DFT results

1. Fe14NiIr (Cmmm): r2SCAN + SOC magnetocrystalline anisotropy energy 0.011 meV per magnetic atom, magnetic hardness parameter κ 0.17, spin magnetization 2.41 T
2. Ni2Rh (Immm): r2SCAN + SOC magnetocrystalline anisotropy energy 0.059 meV per magnetic atom, anisotropy field Ba 2.3 T, magnetic hardness parameter κ 1.15, theoretical (BH)_max 149 kJ/m³, spin magnetization 0.87 T